When K₂VCl₆ (Immm) is calculated with r2SCAN+U+rVV10, the potassium 3p occupation number per atom is 6.0, the DOS-weighted average of E − E_VBM over occupied K 3p states is -11.95 eV, the vanadium 3d occupation number per atom is 3.4, the DOS-weighted average of E − E_VBM over occupied V 3d states is -2.80 eV, the chlorine 3p occupation number per atom is 5.5 and the DOS-weighted average of E − E_VBM over occupied Cl 3p states is -2.05 eV.
We ran r2SCAN+rVV10 on titanium disulfide (R-3m) and found that its E_hull is 27 meV per atom, its crystal binding energy relative to isolated atoms is 5.18 eV/atom and its calculated density is 2.93 g/cm^3. Measurements on TiS2 (P-3m1) find a cohesive energy of 4.94 eV per atom (heats of formation). Measurements on TiS2 (hexagonal, P-3m1) find a density of 3.22 g/cm³.
When In2SnAs (P63/mmc) is calculated with PBEsol, the N(E) within ~0.2 eV of EF is 0.419 states/eV per atom.
We ran rVV10 on sulfur dioxide (P2₁2₁2₁) (+3% shear strain between [001] and [010]) and found that its wavenumber of the lowest-lying optical phonon at the Brillouin zone centre (negative if imaginary) is 58.37 cm^-1.
We ran r2SCAN+rVV10 on MgHgSn2As4 (I-4) and found that its nearest-neighbour bond length d(Mg–As) is 2.60 angstrom, its nearest-neighbour bond length d(Sn–As) is 2.61 angstrom and its nearest-neighbour bond length d(Hg–As) is 2.65 angstrom.
We ran r²SCAN on SrBeAs₂ (Fmm2) and found that its interband part of Im ε(ω) at a photon energy of 3 eV is 6.4 and its interband part of Im ε(ω) at a photon energy of 5 eV is 14.
When Tl₂TbErSe₄ (P2/m) is calculated with r2SCAN+rVV10 (remark: 4f levels left out), the E_hull is 1 meV per atom, the calculated density is 7.71 g/cm^3 and the spin-orbit-corrected formation energy per atom is -1.570 eV/atom.
When YBiS (P4/nmm) is calculated with HSE06, the V/N is 25 A^3/atom.